| Crystal | Symmetry | Functional | Principal EFG component Vzz at the Fe site [×10²¹ V/m²] | Iron electric field gradient (EFG) asymmetry parameter |
|---|---|---|---|---|
| FePd₃Pt₄ | I4/mmm | r2SCAN meta-GGA | -1.55 | 0.00 |